Calculated properties

## LaAl$_2$Ge$_2$ in P$\bar{3}$m1, No. 164
vdW-DF-C09 results
cell volume (5 atoms): 111.9 Å³

## Sr$_3$LaPd$_4$As$_4$ in C2/m, No. 12
SevenNet-0 (machine-learned potential) results
cell volume (Z = 2): 569.3 Å³

## YRh$_3$Sn$_2$ in P6/mmm, No. 191
DFT-r2SCAN results
cell volume: 116.0 Å³
number of atoms in the cell: 6

## LiPt$_2$Ga in Fm$\bar{3}$m, No. 225
DFT-r2SCAN results
cell volume: 216.0 Å³
number of formula units Z: 4

## AuAsSe in P2$_1$/m, No. 11
DFT-r2SCAN results
cell volume: 125.0 Å³
number of formula units Z: 2
volume per atom: 20.84 Å³

## alpha-ThC2 in C2/c
revTPSS results
cell volume: 184.7 Å³
number of formula units Z: 4

## KHS in P2$_1$/m, No. 11
DFT (LDA) results
remark: doubtful: it relaxed to a cell whose proportions differ from the given one's by over 8%
cell volume: 123.4 Å³
number of formula units Z: 2
volume per atom: 20.57 Å³

## SbBiO$_4$ in Cmcm, No. 63
PET-MAD-S 1.6 (machine-learned potential) results
cell volume: 327.9 Å³
number of formula units Z: 4

## SrCaTi2O6 in I-42m
PET-OMAD-S+D3(BJ) (machine-learned potential) results
cell volume: 223.0 Å³
number of atoms in the cell: 20

## Sc$_2$AlAs$_3$ in Immm, No. 71
DFT-PBE results
cell volume (12 atoms): 241.8 Å³

## Cu$_7$Ga$_{11}$S$_{20}$ in P222, No. 16
HSE06+D3 results
cell volume (38 atoms): 724.7 Å³

## Pd$_4$PtSn$_{10}$ in R$\bar{3}$m, No. 166
DFT-r2SCAN results
cell volume (hexagonal axes, 45 atoms): 1020 Å³

## Sr$_2$CaSe$_3$ in P$\bar{3}$m1, No. 164
DFT (LDA) results
cell volume (6 atoms): 164.0 Å³

## CuPt-ordered Ga2PAs in R3m
DFT-PBEsol results
cell volume (hexagonal axes): 256.4 Å³
number of formula units Z: 3

## NbRuNiCu in P-1
HSE12s results
cell volume (Z = 1): 52.21 Å³
volume per atom: 13.05 Å³

## CaCd$_2$Zn$_2$S$_5$ in R3m, No. 160
DFT (LDA) results
cell volume (hexagonal axes, 30 atoms): 685.8 Å³

## PdTe$_2$ in P$\bar{3}$m1, No. 164
rev-vdW-DF2 results
cell volume: 74.09 Å³
number of formula units Z: 1

## Nb$_4$CN$_3$ in Cmm2, No. 35
DFT (LDA) results
cell volume: 169.7 Å³
number of atoms in the cell: 16

## HfTi$_4$Se$_{10}$ in P$\bar{3}$m1, No. 164
r2SCAN+rVV10 results
cell volume: 340.5 Å³
number of atoms in the cell: 15

## CuInO in P3
DFT-r2SCAN results
cell volume: 992.9 Å³
number of formula units Z: 24
volume per atom: 13.79 Å³

## Ti$_2$TaAl$_5$ in Pmmm, No. 47
DFT-r2SCAN results
cell volume (8 atoms): 127.2 Å³
volume per atom: 15.90 Å³

## Ba3Sr4O7 in Immm
DFT-HSE06 results
cell volume (28 atoms): 528.9 Å³

## Ir$_2$Zn$_2$B in Cmcm, No. 63
DFT-r2SCAN results
cell volume (Z = 12): 759.0 Å³

## NaAg$_3$Bi$_2$O$_6$ in C2/c, No. 15
DFT-r2SCAN results
cell volume (Z = 4): 797.3 Å³

## SrSnF$_6$ in R$\bar{3}$m, No. 166
DFT-HSE06 results
cell volume (hexagonal axes, Z = 3): 337.9 Å³

## LiCr(CO$_3$)$_2$ in R$\bar{3}$, No. 148
r2SCAN+U results
cell volume (hexagonal axes): 270.9 Å³
number of formula units Z: 3
volume per atom: 9.030 Å³

## LiMgTl$_2$ in R$\bar{3}$m, No. 166
DFT-r2SCAN results
cell volume (hexagonal axes): 282.0 Å³
number of atoms in the cell: 12
volume per atom: 23.50 Å³

## CrH2 in Pnma
DFT-r2SCAN results
cell volume (12 atoms): 82.20 Å³

## Bi$_7$As$_9$O$_{23}$ in P1, No. 1
r2SCAN+rVV10 results
cell volume: 597.1 Å³
number of atoms in the cell: 39

## CsNaSn$_2$Sb$_2$ in P$\bar{3}$m1, No. 164
DFT-PBEsol results
cell volume (6 atoms): 205.2 Å³

## AgSn$_5$ in Cmmm, No. 65
DFT-r2SCAN results
cell volume: 310.8 Å³
number of formula units Z: 2

## Sr$_6$S$_5$Se in C2/m, No. 12
DFT-HSE06 results
cell volume (Z = 2): 673.4 Å³